formula & space group & method & vibrational free energy (50 K) [meV/atom] & vibrational free energy (100 K) [meV/atom] & vibrational free energy (200 K) [meV/atom] & vibrational free energy (298 K) [meV/atom] & vibrational free energy (600 K) [meV/atom] & vibrational free energy (1000 K) [meV/atom] \\
\hline
Ba$_3$CaSi$_2$ (barium calcium silicide) & Ibam & r²SCAN & 21 & 14 & -15 & -54 & -220 & -500 \\